compound	space group	system	method	remark	result	expt.
Cu3Al3SeS5	P31m	-	DFT-LDA	-	energy of mixing from CuAlSe2 and CuAlS2 in the P3m1 structure 14.02 meV/atom	-
Zr$_3$Ge	P4$_2$/n	(0 0 1) surface plane, terminated by Zr (out of ZrGe), with Ge (out of ZrGe), Zr, Zr, Zr, Zr, ZrGe, ZrGe and Zr beneath	r2SCAN meta-GGA	-	surface energy 1.78 J/m2	-
CuAgBa2Te2F2	P-4m2, no. 115	at 3 GPa	DFT (PBEsol)	-	lowest optical phonon at the zone centre (negative if imaginary) 12.82 cm⁻¹	-
fergusonite LuNbO$_4$	C2/c	(001)-plane biaxial strain: +2%, cell clamped out of plane	PBEsol0+SOC	-	lowest optical phonon at the zone centre (negative if imaginary) 105.6 cm⁻¹	-
Ca$_3$WO$_6$	R$\bar{3}$	native O interstitial	r²SCAN with HSE06 band edges	further charges may be stable	emission width at 300 K (hole capture at charge -2) 0.66 eV	-
Bi$_6$HfO$_8$(PO$_4$)$_2$	C2	F-on-O substitution, 2b position, fractional coordinates 0, 0.76, 0.5	r²SCAN with HSE06 band edges	-	zero phonon line (hole capture at charge 0) 3.83 eV; relaxation energy (hole capture at charge 0) 1.28 eV; mean phonon energy (hole capture at charge 0) 43 meV; lower bound on the Huang Rhys factor (hole capture at charge 0) 29.8; classical barrier to nonradiative capture (hole capture at charge 0) 1.27 eV; emission peak if radiative (hole capture at charge 0) 2.55 eV	-
K$_2$Fe(SO$_4$)$_2$·6H$_2$O	P2$_1$/c	-	r²SCAN+U shifted to the HSE06 gap	-	refractive index at 589 nm (perpendicular to the bc plane) 1.52; refractive index at 589 nm (along b) 1.53; refractive index at 589 nm (along c) 1.54	refractive index 1.476 (at 589 nm)
BaCo(CO$_3$)F$_2$	P6$_3$	-	r²SCAN+U	-	nearest neighbours (C–O) 1.28 Å; nearest neighbours (Co–F) 1.96 Å; nearest neighbours (Ba–F) 2.84 Å	-
BaNi$_2$Bi$_2$	C2/m	-	r2SCAN meta-GGA	-	elastic constant (C44) 37.8 GPa; elastic constant (C55) 24.2 GPa; elastic constant (C66) 21.0 GPa; elastic constant (C15) -7.6 GPa; elastic constant (C25) 3.7 GPa; elastic constant (C35) -2.0 GPa	-
Y$_4$GaGe$_3$	Pmm2	-	r2SCAN meta-GGA	-	bulk modulus 83 GPa	-
PbPdF$_4$	I4/mcm	electron transport	r²SCAN + spin-orbit coupling	The undoped crystal's own electrons and holes change the coefficient by 10 μV/K or more up to 10¹⁸ per cm³ at 900 K, and the second set's often at heavier doping and lower temperature too. Those values hang on the gap, and on giving electrons and holes the same relaxation time. r2SCAN usually makes a gap too narrow. HSE06 gives these bands a gap of 2.87 eV	highest power factor over relaxation time (with a coefficient of at least 100 microvolt per K, 300 K) 4.5 ×10¹⁰ W/(m K² s)	-
CaMgCu	P2$_1$/c	-	r2SCAN meta-GGA	-	unscreened plasma energy of free electrons 4.14 eV; least unscreened plasma energy over polarisations 3.65 eV; lowest plasmon 10.08 eV; plasmonic quality −ε1/ε2 at 633 nm 1.8; sunlight absorbed by an opaque piece 21 %; daylight through a 10 nm film 43 %	-
Cu$_4$O(SeO$_3$)$_3$	P$\bar{1}$	-	r2SCAN meta-GGA	-	energy above hull 0.0 meV/atom; cohesive energy 3.82 eV/atom; density 4.44 g/cm³	-
DyMnSi	Pnma	-	r2SCAN meta-GGA	4f moments left out	log moment slope with log volume 0.69; hydrostatic bulk modulus 84.8 GPa	-
ordered Ba$_{0.5}$Sr$_{0.5}$Fe$_2$O$_4$	P$\bar{3}$1m	-	r²SCAN+U	-	bulk modulus 95 GPa	-
Tm$_2$MoSbO$_8$	Cmmm	-	r²SCAN+U	-	sizes of spin moments without 4f moments (with spin-orbit coupling, Mo) 0.52 μB	-
Cs$_2$RbCdH$_5$	I4/mcm	-	r2SCAN meta-GGA	-	hole mass (in the ab plane) 0.90 m_e; hole mass (along c) 1.5 m_e	-
amorphous Hf$_{13.7}$Zr$_{10.5}$La$_{7.6}$Mg$_{4.3}$O$_{64}$	-	-	r²SCAN+rVV10	a learned potential made the glass	harmonic heat capacity (500 K) 0.404 J/(g K); harmonic heat capacity (600 K) 0.416 J/(g K)	-
CaSc$_2$HfO$_6$	R3	-	r2SCAN meta-GGA	-	elastic constant (C11) 302 GPa; elastic constant (C12) 145 GPa; elastic constant (C13) 98.6 GPa; elastic constant (C33) 227 GPa; elastic constant (C44) 75.6 GPa; elastic constant (C14) 10.6 GPa	-
ZnAl$_2$S$_4$	P$\bar{4}$2m	-	r²SCAN shifted to the HSE06 gap	-	refractive index at long wavelengths 2.20; electronic permittivity 4.83; refractive index at 589 nm 2.27; birefringence at long wavelengths 0.012; birefringence at 589 nm 0.012; Abbe number 24	-
KNa$_2$PO$_4$	Pna2$_1$	-	DFT (PBEsol)	-	net magnetic moment 0.00 μB/atom	-
Ba$_3$BP$_3$O$_{12}$	Ibca	-	r2SCAN meta-GGA	-	bulk modulus 66 GPa	-
V$_5$Si$_3$(100)/NbAs(001) junction	-	-	r²SCAN+rVV10	-	shortest distance across 2.56 Å	-
Ca3BiAs	Pmmn	-	r²SCAN+rVV10	-	energy above hull 0.0 meV/atom; cohesive energy 3.67 eV/atom; density 4.43 g/cm³; formation energy with spin-orbit coupling -1.213 eV/atom	-
InP	-	Be-on-In substitution adjacent to an In vacancy	HSE06 hybrid DFT	Be_In–v_In can rearrange into a lower defect; shallow levels aren't counted	lowest stable charge -3 e	-
CdZn2O3	Cc	-	r2SCAN meta-GGA	-	mean Bader charge (Cd) 1.20 e; mean Bader charge (Zn) 1.27 e; mean Bader charge (O) -1.25 e	-
La2B4O9	P-1	electrons	r²SCAN + spin-orbit coupling	The electrons are so heavy that they may hop rather than move in bands, which the calculation assumes	highest power factor over relaxation time (300 K) 2.8 ×10¹⁰ W/(m K² s); highest power factor over relaxation time (600 K) 2.0 ×10¹⁰ W/(m K² s); highest power factor over relaxation time (900 K) 1.5 ×10¹⁰ W/(m K² s)	-
La$_2$Rh$_4$InSn$_3$	P$\bar{4}$m2	-	r2SCAN meta-GGA	-	bulk modulus 117 GPa	-
ScZr$_3$Rh$_4$	Pmmm	-	r2SCAN meta-GGA	-	unscreened plasma energy of free electrons 5.79 eV; least unscreened plasma energy over polarisations 5.08 eV; lowest plasmon 11.36 eV; plasmonic quality −ε1/ε2 at 633 nm 0.25; sunlight absorbed by an opaque piece 41 %; daylight through a 10 nm film 43 %	-
AlGeSe	R$\bar{3}$m	-	HSE06 + spin-orbit coupling	-	undoped Seebeck coefficient with scattering by density of states (600 K) 823 μV/K; undoped Seebeck coefficient with scattering by density of states (900 K) 526 μV/K	-
K2NaYI6	R3	-	r2SCAN meta-GGA	-	lowest optical phonon at the zone centre (negative if imaginary) 29.22 cm⁻¹; mean electronic relative permittivity 3.204; long-wavelength refractive index (mean over directions) 1.790; birefringence (extraordinary less ordinary index) 0.004	-
TiCu$_5$Sn$_2$	P4/mmm	-	r2SCAN meta-GGA	-	absorption of a small sphere in water (400 to 700 nm) 13 μm²/μm³; absorption of a small sphere in water (700 to 1350 nm) 4.5 μm²/μm³	-